Computed values

[DFT-PBEsol] AgCo4 (space group I4/m): magnetic moment = 1.3 μ_B/atom
[r2SCAN+rVV10] C₁₂H₁₂ClCuN₅O₆ (space group P1̄): magnetic moment = 0.0 μ_B/atom
[DFT (r2SCAN)] palladium(II) selenide (space group P4₂/m): magnetic moment = 0.0 μ_B/atom
[BLYP] Co₂Mo (space group Immm), +3% equibiaxial strain in (001), other strain components zero: magnetic moment = 0.5 μ_B/atom
[DFT (r2SCAN)] Fe2As3S (space group Pm): magnetic moment = 0.0 μ_B/atom
[DFT (r2SCAN)] chalcopyrite cadmium tin phosphide: magnetic moment = 0.0 μ_B/atom
[DFT (r2SCAN)] AuFePd₂ (space group P4/mmm): magnetic moment = 0.0 μ_B/atom
[DFT (r2SCAN)] Sc3Mg4Al (space group Im-3m): magnetic moment = 0.0 μ_B/atom
[r2SCAN+U] tetragonal spinel cobalt manganite (remark: the magnetic order is undecided): magnetic moment = 0.0 μ_B/atom [experiment: CoMn2O4 (spinel): saturation moment per atom = 0.014 μB (4 K)]